First-principles data

orthorhombic NiPd6Zn5 (Cmmm, orthorhombic) / DFT (r2SCAN) / Fermi-level density of states: 0.32 per eV per atom